* Ga4AsSb3 (space group No. 115): LDA (remark: doubtful: it includes the strain energy of another functional's geometry) energy of formation -0.14 eV per atom
* C9H18O5 (space group No. 4): r2SCAN+rVV10 energy of formation -0.43 eV per atom
* Be(OH)2 (space group P212121): r²SCAN shear modulus 42 GPa, Young's modulus 101 GPa
* KNbCl6 (potassium hexachloroniobate(V)) (space group No. 15): r2SCAN+rVV10 energy of formation -1.80 eV per atom
* Si4GeSn3 (space group P3m1), -1.6% biaxial strain in the (0001) plane: GFN1-xTB (tight binding) volume 25.6 Å³ per atom
* BaSrLaBiO6 (1-12) surface (space group No. 2), outermost layer 2 O, subsurface O, from the bulk band edges: r²SCAN surface electron affinity 3.33 eV
* Cd4Te2SeS (space group No. 121), point defect Va(Te): r2SCAN+rVV10 with HSE06 band edges (remark: further charges may be stable) zero phonon line (electron capture at charge +1) 0.99 eV, mean phonon energy (electron capture at charge +1) 12 meV, classical barrier to nonradiative capture (electron capture at charge +1) 0.01 eV
* Sc3Hf2N4 (space group C2/m): r²SCAN resistivity times mean free path along worst axis 30.6 ×10⁻¹⁶ Ω m²
* In2S3 (diindium trisulfide) (space group No. 109): r2SCAN+rVV10 mean electron mass 0.31 electron masses
* Sc3CuGa2 (space group No. 164): r²SCAN nearest neighbours (Sc–Cu) 2.77 Å, nearest neighbours (Sc–Ga) 2.81 Å
* ScFe2Si2 (space group No. 57): r²SCAN electron density of states mass 6.2 m_e, effective density of conduction states at 300 K 3.8e+20 per cm³, distance to the next conduction band of its spin 0.00 eV, hole mass 0.70 m_e, hole density of states mass 1.4 m_e, effective density of valence states at 300 K 4.2e+19 per cm³
* K2HgSnSe4 (space group No. 121), 300 K: r2SCAN+rVV10 lattice thermal conductivity 0.79 W/(m K), isotopically pure lattice thermal conductivity 0.80 W/(m K), lattice thermal conductivity in 100 nm grains 0.64 W/(m K), lattice thermal diffusivity 0.56 mm²/s, isochoric heat capacity 1.43 MJ/(m³ K), heat capacity weighted anharmonic linewidth percent of frequency 5.4
* Ag2Au5Zn (space group No. 139): r²SCAN field gradient Vzz (Ag) -2.07 ×10²¹ V/m², field gradient's asymmetry (Ag) 0.00, field gradient Vzz (Zn) -0.36 ×10²¹ V/m², field gradient's asymmetry (Zn) 0.00, quadrupole coupling size (Zn) 1.07 MHz, highest NQR line (Zn) 0.322 MHz
* Rb3Ag3Bi2 (space group No. 166): r2SCAN+rVV10 bulk modulus 20 GPa
* CeWO4Cl (space group Pc): HSE spin moment of Ce 0.95 μB
* ZnWF6 (space group R-3), (01-12) surface, ending in half a plane of F over 2 F and ZnW: r2SCAN+U moment within spheres of topmost atoms (W) 0.85 μB
* fluorite calcium difluoride, F(i)-O(F) pair: r²SCAN binding energy (positive if they attract) (O_F(0) + F_i(-1) → O_F–F_i(-1)) 0.25 eV
* ZrTi3Sb2 (116) surface (space group No. 107): r²SCAN surface energy 1.45 J/m²
* Pnnm FeP2(010) on a R-3m CuInO2(11-20) substrate: r2SCAN+rVV10 work of separation 1.71 J/m², shortest distance across 1.61 Å, interface dipole 1.24 eV
* LiCa3RuO6 (space group No. 167): r²SCAN electron mass (in the ab plane) 4.7 m_e, electron mass (along c) 5.0 m_e
* Sr2CoMoO6 (space group I4/m), Ca substituting for Sr, 1 in 6: GGA-PBEsol (remark: not the ground state) density of states within about 0.4 eV of the Fermi level 0.340 states/eV per atom, spin polarisation near the Fermi level -72.00 %, net spin moment of the cell 9 μB, largest spin moment on one atom 2.568 μB
* C12H8CdI2N4O (space group P21): r2SCAN+rVV10 shifted to the HSE06 gap refractive index at long wavelengths 1.87, electronic permittivity 3.48, refractive index at 589 nm 1.95, birefringence at long wavelengths 0.318, birefringence at 589 nm 0.384, Abbe number 12
* TaSe2 (tantalum(IV) selenide) (space group No. 166), sheet, layer number N = 1: HSEsol theoretical band gap 0.00 eV [experiment: bulk TaSe2 (2H, P63/mmc): band gap 0 eV (a metal, no gap)]
* BaTa2O3(PO4)2 (space group R-3m), (0001) surface, ending in half a plane of Ba over O, from the bulk band edges: HSE surface ionization energy 6.01 eV